DFT results

CuAu-ordered Ga2AsP [#115]
functional: r²SCAN
compliances at 0 K (S11 + S12): 7.32 1/TPa
compliances at 0 K (S13): -3.07 1/TPa
compliances at 0 K (S33): 10.4 1/TPa

1T-HfTe2 [P-3m1]
functional: r2SCAN+rVV10
compliances at 0 K (S11 + S12): 11.0 1/TPa
compliances at 0 K (S13): -3.21 1/TPa
compliances at 0 K (S33): 32.4 1/TPa